DFT results

Within r2SCAN, Ca2IrCuN (P4/mmm) is found to have a per-atom electron population of the occupied Ir(5d) states of 7.8, an iridium 5d band centre (filled states only, Fermi level at zero) of -3.05 eV, a per-atom electron population of the occupied Cu(3d) states of 9.9, a copper 3d band centre (filled states only, Fermi level at zero) of -2.46 eV, a per-atom electron population of the occupied N(2p) states of 4.4 and a nitrogen 2p band centre (filled states only, Fermi level at zero) of -5.34 eV. Within r2SCAN and r2SCAN+rVV10, MoW2S6 (P3m1) is found to have an ordinary refractive index of 3.646 and a n (E ∥ c) of 2.208. A (11-20) slab of ordered Ag3In0.5Al0.5 (R-3) (t_film = 11.5 Å) was studied in PBEsol, where its surface formation energy equals 0.96 J m-2. Within vdW-DF-C09, Al3AgBa (I4mm) is found to have a N(E) within ~0.2 eV of E_F of 0.458 states/eV per atom. Within QSGW with the vertex, ordered InAs0.75P0.25 (P-43m) is found to have a vertex-corrected QSGW band gap of 0.65 eV and an E_g^dir (QSGW + vertex) of 0.65 eV. Al3Rh2Nb (P4/mmm) was studied in r2SCAN, where its modulus of rigidity (G) equals 97.4 GPa, its E equals 249 GPa, its Poisson ratio equals 0.28, its density equals 7.32 g cm⁻³, its bulk modulus B equals 187 GPa and its universal anisotropy equals 0.32. Within r2SCAN, K2Li3GaO4 (Ibam) is found to have a computed band gap of 4.34 eV. FeMnScC2 (I-4m2) was studied in r2SCAN, where its imaginary part of the interband dielectric function at 0.5 eV equals 31, its imaginary part of the interband dielectric function at 0.75 eV equals 39, its imaginary part of the interband dielectric function at 1 eV equals 37, its imaginary part of the interband dielectric function at 1.25 eV equals 26, its imaginary part of the interband dielectric function at 1.5 eV equals 22 and its imaginary part of the interband dielectric function at 2 eV equals 18. ordered SrTe0.5Se2.5 (P21212) was studied in r2SCAN+rVV10, where its energy separation between the two highest valence bands equals 0.00 eV. Within r2SCAN, a (001) slab of Co3NbTi2 (Imma) (t_film = 5.9 Å) is found to have a N(E) within ~0.2 eV of E_F of 0.946 states/eV per atom. Within AM05+U, Cu4MnMgSi2S8 (Pm) is found to have a maximum spin magnetic moment on a single atom of 4.513 μ_B. Within vdW-DF-cx, Bi2MgTe4 (R-3m) is found to have a computed isolated monolayer bandgap of 1.13 eV. Pd7Ba2 (R-3m) was studied in r2SCAN, where its CIELAB lightness equals 77, its a* value equals -3, its b* value equals 2 and its C* (CIELAB color) equals 3. Within HSE06 with spin–orbit coupling, holes in CuK2As (Cmcm) is found to have a Seebeck coefficient S at T = 300 K and doping concentration 1e+18 cm⁻³ of 592 μV/K, a Seebeck coefficient S at T = 300 K and doping concentration 1e+19 cm⁻³ of 395 μV/K, a Seebeck coefficient S at T = 300 K and doping concentration 1e+20 cm⁻³ of 214 μV/K and a Seebeck coefficient S at T = 300 K and doping concentration 1e+21 cm⁻³ of 101 μV/K. The (102) surface of AgCu2SbTe4 (I-4) was studied in r2SCAN+rVV10, where its surface formation energy equals 0.38 J m-2. PtNiO3 (R-3) was studied in r2SCAN+U, where its bulk modulus equals 203 GPa. Within HSE06, a (010) slab of Sn3InIr2Ca2 (Cm) (t_film = 4.3 Å) is found to have a work function of 3.58 eV. Within r2SCAN, Mo3Bi2O12 (P21/c) is found to have a 1D u_rms(Bi) at 298 K of 0.092 Å, a 1D u_rms(Mo) at 298 K of 0.089 Å and a 1D u_rms(O) at 298 K of 0.114 Å. AlTi2B2 (P4/mbm) was studied in r2SCAN, where its resistivity–mean free path product along the worst axis equals 39.3 ×10⁻¹⁶ Ω m². CrB-type NbB (Cmcm) was studied in r2SCAN, where its thermal pressure coefficient along the a axis at 300 K equals 4.1 MPa/K, its compressive thermal stress along b per unit temperature rise in a fixed cell at 300 K equals 4.0 MPa/K and its ∂P_c/∂T at constant strain at 300 K equals 3.9 MPa/K. Within r2SCAN, W substituting for Zn in ilmenite-type ZnSnO3 (R-3) (1 in 8) is found to have a cell parameter a of 5.338 Å, a lattice parameter c of 14.22 Å, an avg. dopant–NN distance (6 neighbors) of 2.045 Å and a lattice volume change on a per-atom basis of 2.667 %. Within r2SCAN+rVV10, triclinic HfZrO4(001) [baddeleyite (001)] on a fergusonite GdNbO4(010) substrate is found to have a work of separation of 2.13 J m-2, a shortest nearest-neighbor distance across the interface of 2.23 Å and an interfacial dipole energy of 0.590 eV. Within r2SCAN, filled skutterudite Ru4ThP12 (remark: without LO-TO splitting) is found to have a maximum zone-center phonon frequency (no LO-TO splitting) of 427 cm-1. Within r2SCAN, Fe4YB2 (Cmmm) is found to have an intraband plasma frequency of 3.68 eV, a square root of the mean-square Fermi velocity of 4.28 ×10⁵ m/s, a ρ_0λ product of 17.4 ×10⁻¹⁶ Ω m², a minimum plasma frequency of 3.11 eV, a largest principal plasma frequency of 3.98 eV and a ρλ along the most favorable axis of 15.3 ×10⁻¹⁶ Ω m². Sr2YFeO5 (Cmc21) (at 300 K) was studied in r2SCAN+U, where its median velocity of phonons carrying heat along the worst-conducting direction equals 1.9 km s⁻¹ and its median relaxation time τ of the heat carriers in the most thermally resistive direction equals 7.0 ps. CaMg4S5 (C2/m) was studied in HSE06, where its computed band gap equals 4.18 eV. C8H13Br2NO4 (P21) was studied in r2SCAN+rVV10, where its stiffness coefficient c11 equals 18.6 GPa, its stiffness coefficient c12 equals 6.6 GPa, its stiffness coefficient c13 equals 6.7 GPa, its stiffness coefficient c22 equals 24.8 GPa, its stiffness coefficient c23 equals 10.3 GPa and its stiffness coefficient c33 equals 17.2 GPa. CsGdCdS3 (Cmcm) was studied in r2SCAN+rVV10, where its first-neighbor distance r(Cd–S) equals 2.48 Å, its first-neighbor distance r(Gd–S) equals 2.80 Å and its first-neighbor distance r(Cs–S) equals 3.50 Å. In2Cu2Pd3 (R-3m) (biaxially strained by -1% in the (0001) plane) was studied in HSE06, where its computed band gap equals 0.00 eV. Mo2O5 (Pmmn) (at 600 kelvin) was studied in r2SCAN+U+rVV10, where its κ_L along a equals 6.8 W m-1 K-1, its lattice contribution to the b-axis thermal conductivity equals 4.6 W m-1 K-1 and its c-axis lattice thermal conductivity equals 4.8 W m-1 K-1. IrSr2 (C2/m) was studied in HSE06, where its computed band gap equals 0.00 eV. the ZnS0.0625Te0.9375/Hg0.375Cd0.625S0.375Se0.625 heterojunction, pseudomorphic on GaSb(001) was studied in HSE06 with spin–orbit coupling, where its conduction band discontinuity ΔE_c (positive if higher in Hg0.375Cd0.625S0.375Se0.625) equals -1.662 eV, its valence band discontinuity ΔE_v (positive if higher in ZnS0.0625Te0.9375) equals 0.677 eV, its computed band gap of ZnS0.0625Te0.9375 equals 1.864 eV and its computed band gap of Hg0.375Cd0.625S0.375Se0.625 equals 0.879 eV.